We ran r2SCAN on Ag4Te (No. 87) and found that its mean Bader basin volume (Ag) is 18.3 Å³ and its mean Bader basin volume (Te) is 26.0 Å³. When GaMo (No. 129) is calculated with r2SCAN, the mean Bader basin volume (Mo) is 16.0 Å³ and the mean Bader basin volume (Ga) is 14.5 Å³. When Al5Ru4Mn (No. 123) is calculated with r2SCAN, the mean Bader basin volume (Mn) is 15.4 Å³, the mean Bader basin volume (Ru) is 22.5 Å³ and the mean Bader basin volume (Al) is 5.9 Å³. We ran r2SCAN on FeGeSi30 (No. 1) and found that its mean Bader basin volume (Fe) is 17.6 Å³, its mean Bader basin volume (Ge) is 23.1 Å³ and its mean Bader basin volume (Si) is 20.0 Å³. When CaZnGa (P63/mmc) is calculated with r2SCAN, the mean Bader basin volume (Ca) is 14.1 Å³, the mean Bader basin volume (Zn) is 22.7 Å³ and the mean Bader basin volume (Ga) is 26.5 Å³. When C6H8AgBF4N4 (No. 2) is calculated with r2SCAN+rVV10, the mean Bader basin volume (Ag) is 21.7 Å³, the mean Bader basin volume (B) is 1.0 Å³, the mean Bader basin volume (C) is 10.6 Å³, the mean Bader basin volume (N) is 12.6 Å³, the mean Bader basin volume (H) is 5.2 Å³ and the mean Bader basin volume (F) is 15.3 Å³. When K2Hf3OF12 (R-3m) is calculated with r2SCAN, the mean Bader basin volume (K) is 19.6 Å³, the mean Bader basin volume (Hf) is 9.2 Å³, the mean Bader basin volume (O) is 12.6 Å³ and the mean Bader basin volume (F) is 13.5 Å³. We ran r2SCAN on Ga4RuY2Ge2 (No. 139) and found that its mean Bader basin volume (Y) is 16.2 Å³, its mean Bader basin volume (Ru) is 19.4 Å³, its mean Bader basin volume (Ga) is 16.2 Å³ and its mean Bader basin volume (Ge) is 28.9 Å³. When C5H4ClNO2 (No. 14) is calculated with r2SCAN+rVV10, the mean Bader basin volume (C) is 9.6 Å³, the mean Bader basin volume (H) is 4.6 Å³, the mean Bader basin volume (O) is 14.6 Å³, the mean Bader basin volume (N) is 14.2 Å³ and the mean Bader basin volume (Cl) is 28.3 Å³. When Rh3RuSc4 (No. 139) is calculated with r2SCAN, the mean Bader basin volume (Sc) is 10.0 Å³, the mean Bader basin volume (Ru) is 22.9 Å³ and the mean Bader basin volume (Rh) is 22.8 Å³. When SnPbSe2 (No. 123) is calculated with r2SCAN+rVV10, the mean Bader basin volume (Pb) is 24.9 Å³, the mean Bader basin volume (Sn) is 24.5 Å³ and the mean Bader basin volume (Se) is 31.2 Å³. When MgCaBa (No. 129) is calculated with r2SCAN, the mean Bader basin volume (Ba) is 42.0 Å³, the mean Bader basin volume (Ca) is 24.5 Å³ and the mean Bader basin volume (Mg) is 69.7 Å³. We ran r2SCAN on Pt2CoTi3 (No. 123) and found that its mean Bader basin volume (Ti) is 9.8 Å³, its mean Bader basin volume (Co) is 16.1 Å³ and its mean Bader basin volume (Pt) is 21.5 Å³. We ran r2SCAN+rVV10 on CsAlP2S7 (C2) and found that its mean Bader basin volume (Cs) is 37.2 Å³, its mean Bader basin volume (Al) is 4.7 Å³, its mean Bader basin volume (P) is 10.2 Å³ and its mean Bader basin volume (S) is 30.0 Å³. When PuCe3Rb3S8 (No. 166) is calculated with r2SCAN+rVV10, the mean Bader basin volume (Rb) is 28.7 Å³, the mean Bader basin volume (Ce) is 20.1 Å³, the mean Bader basin volume (Pu) is 20.1 Å³ and the mean Bader basin volume (S) is 34.5 Å³. When Pb6Sb6S17 (No. 18) is calculated with r2SCAN, the mean Bader basin volume (Pb) is 23.9 Å³, the mean Bader basin volume (Sb) is 23.3 Å³ and the mean Bader basin volume (S) is 26.6 Å³. We ran r2SCAN on LaPt2GeSi (P4/nmm) and found that its mean Bader basin volume (La) is 20.3 Å³, its mean Bader basin volume (Pt) is 23.0 Å³, its mean Bader basin volume (Ge) is 15.5 Å³ and its mean Bader basin volume (Si) is 12.6 Å³. When YAg4 (I4/m) is calculated with r2SCAN, the mean Bader basin volume (Y) is 14.9 Å³ and the mean Bader basin volume (Ag) is 20.4 Å³. We ran r2SCAN on GaCrVC (No. 164) and found that its mean Bader basin volume (V) is 9.4 Å³, its mean Bader basin volume (Cr) is 9.9 Å³, its mean Bader basin volume (Ga) is 17.3 Å³ and its mean Bader basin volume (C) is 10.2 Å³. When GaCoTi (No. 189) is calculated with r2SCAN, the mean Bader basin volume (Ti) is 10.1 Å³, the mean Bader basin volume (Co) is 15.3 Å³ and the mean Bader basin volume (Ga) is 14.9 Å³. When CaCo2Ge2 (I4/mmm) is calculated with r2SCAN, the mean Bader basin volume (Ca) is 13.0 Å³, the mean Bader basin volume (Co) is 14.1 Å³ and the mean Bader basin volume (Ge) is 19.4 Å³. When InBiO4 (No. 65) is calculated with r2SCAN, the mean Bader basin volume (Bi) is 12.9 Å³, the mean Bader basin volume (In) is 11.6 Å³ and the mean Bader basin volume (O) is 13.9 Å³. We ran r2SCAN on Ca2Co2GaC (Immm) and found that its mean Bader basin volume (Ca) is 14.3 Å³, its mean Bader basin volume (Co) is 19.3 Å³, its mean Bader basin volume (Ga) is 23.4 Å³ and its mean Bader basin volume (C) is 16.2 Å³. We ran r2SCAN on EuGe2-type BaSi2 and found that its mean Bader basin volume (Ba) is 27.5 Å³ and its mean Bader basin volume (Si) is 24.5 Å³. When Y2W2O9 (P-1) is calculated with r2SCAN, the mean Bader basin volume (Y) is 12.3 Å³, the mean Bader basin volume (W) is 9.4 Å³ and the mean Bader basin volume (O) is 13.0 Å³. We ran r2SCAN on YMgSn (I4/mmm) and found that its mean Bader basin volume (Y) is 18.4 Å³, its mean Bader basin volume (Mg) is 10.8 Å³ and its mean Bader basin volume (Sn) is 47.3 Å³. When AlZn2NaSe4 (No. 121) is calculated with r2SCAN+rVV10, the mean Bader basin volume (Na) is 9.6 Å³, the mean Bader basin volume (Zn) is 15.2 Å³, the mean Bader basin volume (Al) is 6.1 Å³ and the mean Bader basin volume (Se) is 36.8 Å³. We ran r2SCAN on Ga2Cu9Sr3 (No. 71) and found that its mean Bader basin volume (Sr) is 20.0 Å³, its mean Bader basin volume (Cu) is 18.1 Å³ and its mean Bader basin volume (Ga) is 19.1 Å³. We ran r2SCAN on BaNb2O11As2 (No. 166) and found that its mean Bader basin volume (Ba) is 24.8 Å³, its mean Bader basin volume (Nb) is 8.9 Å³, its mean Bader basin volume (As) is 7.9 Å³ and its mean Bader basin volume (O) is 16.5 Å³. We ran r2SCAN on CrBi2O6 (No. 41) and found that its mean Bader basin volume (Bi) is 17.7 Å³, its mean Bader basin volume (Cr) is 6.7 Å³ and its mean Bader basin volume (O) is 13.7 Å³. We ran r2SCAN on Mn2TiB4 (No. 71) and found that its mean Bader basin volume (Ti) is 7.9 Å³, its mean Bader basin volume (Mn) is 9.3 Å³ and its mean Bader basin volume (B) is 8.2 Å³. When Sr2AgBi (P4/mmm) is calculated with r2SCAN+rVV10, the mean Bader basin volume (Sr) is 21.1 Å³, the mean Bader basin volume (Ag) is 37.2 Å³ and the mean Bader basin volume (Bi) is 47.4 Å³.